Simulation summary

At the r2SCAN meta-GGA level, IrPm6O12 (R-3) shows an in-plane electron effective mass m*_ab of 27 m₀ and an electron m* (∥ c) of 33 m₀.

According to r2SCAN+rVV10 shifted to the HSE06 gap, CrPoBr (P3m1) has an ordinary-ray index of refraction at a wavelength of 589 nm of 4.23 and a n_c(589 nm) of 3.58.